Simulation summary

formula & symmetry & system & method & maximum first-shell C–neighbour separation r_max [Å] & volume change [%] \\
\hline
C30H12O4 & P-1 & at 6 GPa & rVV10 & 1.447 & -16.70 \\